First-principles data

Y₂SiCl₂ [P3̄m1]; r2SCAN+rVV10; quadrupole coupling size (Cl) 4.04 MHz; highest NQR line (Cl) 2.02 MHz
HfTaMn₂Ir₂Al₂ [P4̄m2]; r²SCAN; quadrupole coupling size (Ta) 86.1 MHz; field gradient Vzz (Mn) 1.62 ×10²¹ V/m²; field gradient's asymmetry (Mn) 0.96; quadrupole coupling size (Mn) 12.9 MHz; highest NQR line (Mn) 3.44 MHz
Ba₃EuBr₈ [I4/mmm]; r2SCAN+rVV10; quadrupole coupling size (Br) 17.4 MHz; highest NQR line (Br) 8.74 MHz
CsK2Pt3P2 [R-3m]; r2SCAN+rVV10; quadrupole coupling size (K) 1.14 MHz; highest NQR line (K) 0.570 MHz; field gradient Vzz (P) -1.13 ×10²¹ V/m²; field gradient's asymmetry (P) 0.00
CsCrP₂O₇ [P2₁/c]; r2SCAN+U; quadrupole coupling size (Cr) 2.47 MHz; highest NQR line (Cr) 1.25 MHz
CuNb(PO4)2 [P21/m]; r²SCAN; quadrupole coupling size (Nb) 97.6 MHz; highest NQR line (Nb) 16.1 MHz
BaPd₃Pt₂ [P6/mmm]; r²SCAN; quadrupole coupling size (Pd) 51.7 MHz
CaAuZnAl2 [Imm2]; r²SCAN; quadrupole coupling size (Zn) 2.53 MHz; highest NQR line (Zn) 0.709 MHz
HfVO₄ [P2/c]; r2SCAN+U; quadrupole coupling size (V) 5.95 MHz; highest NQR line (V) 1.24 MHz
Sc₂Rh₅CuSi₂ [P4/mbm]; r²SCAN; quadrupole coupling size (Cu) 6.76 MHz; highest NQR line (Cu) 3.38 MHz; field gradient Vzz (Si) -1.52 ×10²¹ V/m²; field gradient's asymmetry (Si) 0.58
Ba2SbO2Se2 [I4/mmm]; r²SCAN; quadrupole coupling size (Sb) 221 MHz; highest NQR line (Sb) 66.3 MHz; field gradient Vzz (O) 12.8 ×10²¹ V/m²; field gradient's asymmetry (O) 0.13; quadrupole coupling size (O) 7.95 MHz; highest NQR line (O) 2.38 MHz
CsCeTa2O7 [P4/mmm]; r2SCAN+U; quadrupole coupling size (Ta) 1219 MHz; highest NQR line (Ta) 261 MHz
SrNiC [P4/nmm]; r2SCAN+rVV10; quadrupole coupling size (Ni) 3.13 MHz; highest NQR line (Ni) 1.57 MHz; field gradient Vzz (C) 0.34 ×10²¹ V/m²; field gradient's asymmetry (C) 0.00
CuH₁₀C₁₀P₂O₂I [C2]; r2SCAN+rVV10; quadrupole coupling size (I) 245 MHz; highest NQR line (I) 69.9 MHz
CsNaRe₂O₈ [P3̄m1]; r²SCAN; quadrupole coupling size (Na) 0.487 MHz; highest NQR line (Na) 0.243 MHz; field gradient Vzz (Re) 5.79 ×10²¹ V/m²; field gradient's asymmetry (Re) 0.00; quadrupole coupling size (Re) 272 MHz; highest NQR line (Re) 81.5 MHz
SrCaCuO₃ [C2/m]; r2SCAN+U; quadrupole coupling size (Ca) 0.756 MHz; highest NQR line (Ca) 0.159 MHz; field gradient Vzz (Cu) 0.53 ×10²¹ V/m²; field gradient's asymmetry (Cu) 0.65; quadrupole coupling size (Cu) 2.81 MHz; highest NQR line (Cu) 1.50 MHz
Zr₂Pd₃Al [P6₃/mmc]; r²SCAN; quadrupole coupling size (Pd) 67.2 MHz; highest NQR line (Pd) 18.8 MHz; field gradient Vzz (Al) -0.74 ×10²¹ V/m²; field gradient's asymmetry (Al) 0.00; quadrupole coupling size (Al) 2.63 MHz; highest NQR line (Al) 0.788 MHz
YNiRu2B [P4/mmm]; r²SCAN; quadrupole coupling size (B) 0.260 MHz; highest NQR line (B) 0.130 MHz
Bi3SbTe6 [R-3m]; r2SCAN+rVV10; quadrupole coupling size (Sb) 6.67 MHz; highest NQR line (Sb) 2.00 MHz
RbSbSeO₆ [P312]; r²SCAN; quadrupole coupling size (Sb) 82.5 MHz; highest NQR line (Sb) 24.7 MHz; field gradient Vzz (Se) 1.21 ×10²¹ V/m²; field gradient's asymmetry (Se) 0.00; field gradient Vzz (O) 14.4 ×10²¹ V/m²; field gradient's asymmetry (O) 0.74
C₁₃H₉ClOS [P2₁]; r2SCAN+rVV10; quadrupole coupling size (S) 26.0 MHz; highest NQR line (S) 13.2 MHz; field gradient Vzz (Cl) 34.3 ×10²¹ V/m²; field gradient's asymmetry (Cl) 0.13; quadrupole coupling size (Cl) 67.7 MHz; highest NQR line (Cl) 33.9 MHz
NiPt₉Ga₂ [P4/mmm]; r²SCAN; quadrupole coupling size (Ga) 0.877 MHz; highest NQR line (Ga) 0.469 MHz
Ti₂TaBi [P4/mmm]; r²SCAN; quadrupole coupling size (Ta) 2405 MHz; highest NQR line (Ta) 515 MHz; field gradient Vzz (Bi) 2.57 ×10²¹ V/m²; field gradient's asymmetry (Bi) 0.00; quadrupole coupling size (Bi) 26.2 MHz; highest NQR line (Bi) 4.37 MHz
Ag₂SnGeSe₄ [Pmn2₁]; r2SCAN+rVV10; quadrupole coupling size (Ge) 12.6 MHz; highest NQR line (Ge) 1.98 MHz